Calculated properties

formula & space group & case & functional & remark & result \\
\hline
ZnCoZr & Cmcm, orthorhombic & - & MACE-MPA-0 (machine-learned potential) & - & lowest optical phonon frequency at Γ (imaginary shown as negative) 116.8 cm^-1 \\
SnAu$_{2}$Br$_{6}$ & R$\bar{3}$, rhombohedral & at 4 GPa & rVV10 & - & lowest optical phonon frequency at Γ (imaginary shown as negative) 33.06 cm^-1 \\
silver aluminum ditelluride (AgAlTe$_{2}$) & Pmn2$_{1}$, orthorhombic & under biaxial strain of +1.6% in the (100) plane, other dimensions fixed & PET-OMat-S (machine-learned potential) & - & lowest optical phonon frequency at Γ (imaginary shown as negative) 27.46 cm^-1 \\
WSc$_{5}$YO$_{12}$ & P1, triclinic & under biaxial strain of -1% in the (001) plane & PBEsol & - & lowest optical phonon frequency at Γ (imaginary shown as negative) 128.2 cm^-1; direction-averaged optical dielectric constant 5.162; n$_{∞}$ (orientational average) 2.272 \\
MnAg8 & I4/mmm & - & PBEsol & not the ground state & lowest optical phonon frequency at Γ (imaginary shown as negative) 91.48 cm^-1 \\
MoGeSi & P4/mmm, tetragonal & - & PET-OMat-S (machine-learned potential) & - & lowest optical phonon frequency at Γ (imaginary shown as negative) 153.0 cm^-1 \\
AgNaY$_{2}$Sr$_{2}$Se$_{6}$ & Amm2, orthorhombic & - & HSE06 & - & lowest optical phonon frequency at Γ (imaginary shown as negative) 28.92 cm^-1 \\
Sn$_{2}$BaTe$_{3}$ & C2/c, monoclinic & - & r2SCAN & - & lowest optical phonon frequency at Γ (imaginary shown as negative) 21.92 cm^-1; average κ$_{L}$ at 300 K 0.786 W/m·K; κ$_{l}$,avg (300 K, no isotope scattering) 0.790 W/m·K \\